First-principles data

crystal; symmetry; functional; spin polarisation near the Fermi level [%]; largest spin moment on one atom [μB]
tetragonal ordered NdIn0.5Ga0.5; P4/mmm; DFT (r2SCAN); 85.05; 3.192